DFT-LDA gives rhombohedral KNaBa$_2$Br$_6$ (space group R3) a reciprocal of the direction-averaged inverse hole effective mass of 1.074 m_e.

GGA-PBEsol predicts that Cd4STe3 (space group P-43m) (on the lattice of Hg4STe3) has a reciprocal of the direction-averaged inverse hole effective mass of 0.131 m_e.